Computed values

r2SCAN+rVV10 and r2SCAN gives TlHgCl3 in Pnma a strongest infrared line of 69 cm-1, a strongest infrared line's intensity of 189 km/mol, a total infrared intensity of 715 km/mol and a highest polar longitudinal frequency of 285 cm-1.